Calculated properties

According to r2SCAN, Fe2 Mo2 Y1 (I4/mmm) has an interband ε2 at 3 eV of 22 and an interband ε2 at 5 eV of 12.
At the rev-vdW-DF2 level, Na6 O1 S8 Si3 (P2₁/c) shows a lattice parameter a of 6.786 Å, a unit cell dimension b of 14.337 Å, a cell parameter along the c axis of 17.432 Å and a unit cell parameter beta of 112.41 deg.
At the r2SCAN level, Cd1 Tb1 (Pm3̄m) shows an ε1 at 633 nm of 0.33 and an imaginary part of the dielectric constant at a wavelength of 633 nm of 17.
According to EAM (force field), Pt1 W2 (I4/mcm) has a minimum optical phonon frequency ω_min at the Γ point (imaginary modes negative) of 93.25 1/cm.
According to r2SCAN, Ca2RuPt3Ge4 (P-4m2) has a colour parameter L* of 81, an a* (CIELAB colour) of -3, a CIE 1976 b* coordinate of 8 and a CIE 1976 a,b chroma of 8.
According to r2SCAN, Hf1 Li2 Mg1 O4 (I4̄m2) has a modulus of the hafnium nuclear quadrupole coupling e²Qq/h of 1537 MHz and a highest-frequency Hf NQR line of 329 MHz.
According to r²SCAN+U, Ni5 O8 (C2/m) has an elastic stiffness constant C46 of 1.5 GPa.
At the revPBE level, YIG (Ia3̄d) shows a high-frequency dielectric constant ε∞ of 8.66. Measurements on it find an electronic permittivity of 5 (garnet, approximate value).